Calculated properties

When NbVMo3 in Cmcm is calculated with r2SCAN meta-GGA, the R(450 nm) is 60 %, the R(550 nm) is 61 %, the R(633 nm) is 62 % and the R(650 nm) is 62 %.

When La₅AlSi₂O₁₃ in Pm is calculated with the study of doping limits (r2SCAN, against HSE06's band edges), the n-type doping limit below the CBM is 1.43 eV and the E_pin(p-type) − E_VBM is 2.33 eV.

When Ti₅C₃As₂ in R3̄m is calculated with r2SCAN meta-GGA, the R(450 nm) is 48 %, the R(550 nm) is 47 %, the R(633 nm) is 51 % and the R(650 nm) is 52 %.

When Ti₅PbSi₂ (titanium lead silicide) in I4/mcm is calculated with SevenNet-0 (machine-learned potential), the enthalpy of formation is -0.6 eV/atom.

When CO₂ in P4₂/mnm is calculated with SCAN0, the computed bandgap is 9.5 eV.

When Ga(NO2)(NO3)4 in C2 is calculated with HSE06 hybrid DFT, the computed Eg (direct) is 3.69 eV and the computed band gap in the presence of spin-orbit coupling is 3.68 eV.

We ran r2SCAN+rVV10 on MoO₂(NO₃)₂ in P2₁/c and found that its second-order elastic constant C46 is -1.6 GPa.

When VSe3 in P21/m (at 600 K) is calculated with r2SCAN+rVV10, the median speed of the phonons responsible for heat conduction along the hardest heat-flow direction is 1.1 km s⁻¹ and the median lifetime of phonons carrying heat along the worst-conducting direction is 18 ps.

We ran revTPSS on Al₂GaPAs₂(010) in Imm2 (17.8 Å film) and found that its surface electron affinity is 4.3 eV.

We ran r2SCAN+U on the (100) facet of MnTiF₆ (manganese titanium fluoride) in Fm3̄m (F termination above MnTiF₄) and found that its site-projected magnetic moment of the outermost Mn atoms is 4.16 μ_B.

We ran r2SCAN meta-GGA on HfTi2Si in Cmcm and found that its hyperbolic bandwidth is 0.00 eV and its ⟨ε2^inter⟩ (800–2500 nm) is 31.

We ran HSE06+SOC on Al0.375Ga0.625Sb/Al0.125Ga0.875Sb on GaSb(001) and found that its conduction-band offset (Al₀.₁₂₅Ga₀.₈₇₅Sb minus Al₀.₃₇₅Ga₀.₆₂₅Sb) is -0.235 eV, its valence-band offset (Al₀.₃₇₅Ga₀.₆₂₅Sb minus Al₀.₁₂₅Ga₀.₈₇₅Sb) is -0.106 eV, its computed energy gap of Al₀.₃₇₅Ga₀.₆₂₅Sb is 1.058 eV and its computed energy gap of Al₀.₁₂₅Ga₀.₈₇₅Sb is 0.716 eV.

We ran WC on substitutional Nb on the Zr site (12-fold site) in Zr₆SiSb₂ in P31m (1 in 18) (remark: doubtful: it includes the strain energy of another functional's geometry) and found that its substitution energy is 0.7 eV.

We ran r2SCAN meta-GGA on AgCuHgSiS₄ in I4̄ and found that its low-frequency dielectric constant is 14.

We ran r2SCAN+rVV10 on C9H16ClCuNO8 in P-1 and found that its zz component of the N electric-field-gradient tensor in its principal axis system is -2.37 ×10²¹ V/m², its N quadrupolar asymmetry parameter ηQ is 0.23, its N NQCC (absolute value) is 1.17 MHz, its max. NQR freq. (N) is 0.947 MHz, its zz component of the Cu electric-field-gradient tensor in its principal axis system is -13.3 ×10²¹ V/m² and its Cu quadrupolar asymmetry parameter ηQ is 0.14.

We ran r2SCAN+rVV10 on PdSe₂/HfS₂ bilayer and found that its interlayer binding energy is 14.0 meV/Å², its interface spacing is 3.27 Å and its interface dipole (ID) is -0.0844 eV.